Computed values

We ran PBEsol on monoclinic silver pyrosilicate in P2/c and found that its E_form is -1.1 eV atom⁻¹.
When monoclinic Ga(HF2)F2 in Cc is calculated with r²SCAN+rVV10, the E_form is -2.5 eV atom⁻¹.
When Zn(H2PO2)2·H2O in P21/c is calculated with r²SCAN, the E_form is -1.2 eV atom⁻¹.
We ran RPA@r²SCAN on cubic LiBaCoH6 in F-43m and found that its E_form is -0.3 eV atom⁻¹.
We ran r²SCAN on orthorhombic BaUSi2O8 in Cmcm and found that its E_form is -3.2 eV atom⁻¹.
When monoclinic BeSnPAs in Cc is calculated with PET-OMAD-S (machine-learned potential), the E_form is -0.2 eV atom⁻¹.
When rhombohedral K3Sm3NpS8 in R-3m is calculated with r²SCAN+rVV10, the E_form is -2.1 eV atom⁻¹.
We ran SevenNet-l3i5 (machine-learned potential) on monoclinic BaCaCu4O6 in P2_1/m and found that its E_form is -1.3 eV atom⁻¹.
We ran HSE06 on InTl2 in I4/mmm and found that its E_form is 0.0 eV atom⁻¹.
When tetragonal ZrMoGe in I4/mmm is calculated with PBEsol, the E_form is -0.6 eV atom⁻¹.
We ran PET-MAD-S 1.6 (machine-learned potential) on Pb3Zn2S2Te3 in Imm2 and found that its E_form is -0.4 eV atom⁻¹.
We ran PBEsol on trigonal ScIn3Al4N8 in P3m1 and found that its E_form is -0.9 eV atom⁻¹.